Formula	Symmetry	Method	Remark	Result
Ba3 Bi2	No. 164	r2SCAN+rVV10	-	hull distance 21 meV atom⁻¹; atomization energy per atom 3.51 eV/atom; theoretical density 6.00 g/cc; DFT+SOC formation energy -1.141 eV/atom
KNd(NH2)4	C2/c	r²SCAN	4f levels left out	hull distance 0.0 meV atom⁻¹; theoretical density 2.52 g/cc
Ba9As4S15	R3m	r2SCAN+rVV10	-	hull distance 7 meV atom⁻¹; atomization energy per atom 4.51 eV/atom; theoretical density 4.05 g/cc
Na3LiI4	Cmmm	r2SCAN+rVV10	-	hull distance 8 meV atom⁻¹; atomization energy per atom 2.79 eV/atom; theoretical density 3.88 g/cc; DFT+SOC formation energy -1.422 eV/atom